Calculated properties

With PET-OMat-S (machine-learned potential), we obtain for Co₃Ru₃Ta₂ (space group #47) a cell volume V (Z = 1) of 107.8 Å³.
With PET-OMAD-S (machine-learned potential), we obtain for Al₄ZrHf (space group #216) a cell volume V of 410.4 Å³ and a number of formula units Z of 4.
With rVV10, we obtain for AlSe (space group #166) a cell volume V (hexagonal axes) of 310.9 Å³, a number of atoms in the cell of 12 and a volume per atom of 25.91 Å³.
With LDA, we obtain for GeSSe (space group P3m1) a cell volume V (9 atoms) of 184.4 Å³.